DFT results

## beta-boron oxide [Cmc21], carriers: electrons
PBEsol, with HSE06's band energies results
thermopower magnitude at an electron density of 10¹⁸ cm⁻³ from the same model: 400 μV K⁻¹
conduction-band density-of-states mass from the HSE06 band structure: 0.65 m₀